DFT results

Crystal  Space group  Theory  Lowest zone-center optical phonon frequency (negative if imaginary) [1/cm]
SnPtRhMn  F-43m, no. 216  PET-OMat-S (machine-learned potential)  80.96
Zn3CdRh2  Cmmm, no. 65  r2SCAN  102.2